According to DFT-PBEsol, Mn4Pd3Fe (P4/mmm) has a unit cell volume (8 atoms) of 107.0 Å³ and a volume per atom of 13.37 Å³.
According to DFT-r2SCAN, NiGa3O3 (Pm) has a unit cell volume of 774.2 Å³, a number of formula units Z of 10 and a volume per atom of 11.06 Å³.
According to DFT (LDA), Ag2La4HgSn (Pmmm) has a unit cell volume of 216.7 Å³ and a number of formula units Z of 1.
At the r2SCAN+D3(BJ) level, IrSnSe4 (C2/m) shows a unit cell volume (Z = 2) of 277.5 Å³.